CuGa3P2Te2 in P-4m2 by MACE-MPA-0 (machine-learned potential) => Voigt–Reuss–Hill shear modulus 28.48 GPa, VRH Young's modulus 73.89 GPa, elastic stiffness c11 101.7 GPa, elastic stiffness c12 28.60 GPa, elastic stiffness c13 49.08 GPa, elastic stiffness c33 90.69 GPa
Cs3Ca2At2Br5 in I4/mmm by r2SCAN+rVV10 => distance to the convex hull 0.0 meV per atom, theoretical density 4.40 g/cc, ΔE_f with SOC -2.030 eV atom⁻¹
CaIrO3-type magnesium metasilicate, substitutional Mn on the Si site, 1 in 6 by HSE => calculated widest gap in the density of states around E_F 3.856 eV, calculated E_gap (HOMO-LUMO) 3.856 eV, total spin magnetic moment of the cell 3 Bohr magnetons, largest single-site spin moment (m_max) 2.916 Bohr magnetons; vs expt.: undoped MgSiO3 (enstatite, Pbca): band gap 8.8 eV (300 K, normal-incidence specular reflectance)
Ag2CdGeS4 in Pna21, (210) surface by r²SCAN => surface energy per unit area 0.28 J/m²
Li4FeNbW2O12 in P1 by r²SCAN => volume per atom 10.2 Å3/atom
bismuth copper oxyselenide (BiCuOSe) in P4/nmm, missing Se atom by DD-RSH-CAM (remark: further charges may be stable) => charge-state transition level (0/2+) referenced to the VBM 0.91 eV, charge-state transition level (0/2+) under the CBM 0.35 eV
Ba4OS3 in Pmm2 by r2SCAN and r2SCAN+rVV10 (remark: has imaginary modes) => electronic dielectric constant 4.32, index of refraction (n) 2.08, double refraction 0.007, optical reflectivity at photon energies below E_g 0.123, electronic dipole polarizability 30.3 Å³ per formula unit, highest polar LO phonon frequency 327 cm⁻¹
Ba4Zr3TiO12(100) surface in P4/mmm by r²SCAN => surface energy per unit area 1.12 J/m²
MgNi2In2 in Pmmn by r²SCAN => avg. Bader charge (Mg) 1.56 e, avg. Bader charge (Ni) -0.86 e, avg. Bader charge (In) 0.07 e
SrCaHgAs2 in Cmc21, temperature: 300 by Boltzmann equation in PET-MAD, on a structure that the potential relaxed and DFT didn't => average κ_L at 300 K (MLIP, BTE) 0.86 W/(m K), κ_ph at 300 K along the most thermally conductive direction, from the BTE using a machine learning potential (MLP) 1.22 W/(m K), LTC in the most thermally resistive direction at 300 K from the phonon Boltzmann equation with MLIP force constants 0.53 W/(m K), max/min LTC anisotropy at 300 K (MLIP-BTE) 2.31, average lattice thermal conductivity without isotope scattering at 300 K from the Boltzmann transport equation with a machine-learned interatomic potential 0.86 W/(m K), phonon ⟨Γ/ω⟩ at 300 K (MLIP, BTE) 3.79 %
Y2Fe2Ga2C in C2/m by r²SCAN => partial DOS of Y 4d states at E_F per eV and Y atom 0.59, partial DOS of Fe 3d states at E_F per eV and Fe atom 0.75, partial DOS of Ga 4s states at E_F per eV and Ga atom 0.026, partial DOS of Ga 4p states at E_F per eV and Ga atom 0.41, partial DOS of C 2p states at E_F per eV and C atom 0.18
o-MgB12C2, excess electron self-trapped as a small polaron by r²SCAN (remark: no self-trapped carrier was found) => self-trapping energy 0.00 eV